Computed values

- YAgTe2 (#156): r2SCAN volume per atom 31.9 Å³ per atom
- La8Ge5P (#82): r2SCAN La 5d electron count per atom (filled states) 2.0, La 4f electron count per atom (filled states) 0.2, normalized first moment of the occupied La 4f projected density of states about EF -1.45 eV, Ge 4s electron count per atom (filled states) 1.4, normalized first moment of the occupied Ge 4s projected density of states about EF -7.82 eV, Ge 4p electron count per atom (filled states) 3.0
- NaZr2TiF11 (C2/m): HSE06 calculated direct band gap 1.78 eV
- Cu2CdGeTe4 (I-42m), +1.6% uniaxial strain along [001]: PET-OMat-S+D3(BJ) (machine-learned potential) lowest zone-center optical phonon frequency (negative if imaginary) 31.99 cm⁻¹
- VWP2 (Pmc21): r²SCAN+SOC calculated bandgap energy 0.00 eV
- TiNbWAl (#216), neutral antisite tungsten on the titanium sublattice (W_Ti), 32-atom supercell: HSE06 electronic density of states near the Fermi level (within about 0.4 eV) 0.543 states/eV per atom
- Cs4Ca3Cl10 (#139): HSE06 calculated direct band gap 6.81 eV, calculated Eg (with SOC) 6.64 eV
- MnPd7Ge2 (I4/mmm): r2SCAN logarithmic derivative of the magnetic moment with respect to volume 0.19, bulk modulus under hydrostatic loading 156 GPa
- MgZnSnF6(10-10) surface (#149), Zn-terminated, with 2 F beneath, from the bulk band edges: r2SCAN surface ionisation energy 6.48 eV
- NaZn2AlTe4 (#121): r²SCAN+rVV10 energy above the hull (EAH) 59 meV atom⁻¹, crystal binding energy relative to isolated atoms 2.90 eV atom⁻¹, ρ 4.66 g/cc, E_form (SOC) -0.606 eV atom⁻¹
- KBeCrS3 (Cmcm): r2SCAN electron effective mass mn* (density of states) 3.9 m_0, 300 K effective density of conduction-band states NC 1.9e+20 per cm³, energy of the next same-spin conduction band above the lowest conduction band 0.54 eV, hole eff. mass 1.3 m_0, m*_DOS,h 3.6 m_0, valence band effective density of states Nv at 300 K 1.7e+20 per cm³
- TiV4Ru5 (P4/mmm): r2SCAN average volume of titanium atoms by Bader partitioning 8.8 Å3, average volume of vanadium atoms by Bader partitioning 9.4 Å3, average volume of ruthenium atoms by Bader partitioning 18.0 Å3